crystal  space group  method  remark  net magnetic moment [μB/formula unit]
NaGaO2  Pna21  r2SCAN+rVV10  -  0.00
MoNi₃Cu₄  P4̄m2  MS1  another spin order may be lower  1.63